Crystal	Symmetry	Functional	Interband ε2 (0.5 eV)	Interband ε2 (0.75 eV)	Interband ε2 (1 eV)	Interband ε2 (1.25 eV)	Interband ε2 (1.5 eV)	Interband ε2 (2 eV)
Hf4CaN5	R-3m	r2SCAN meta-GGA	42	27	28	25	11	1.2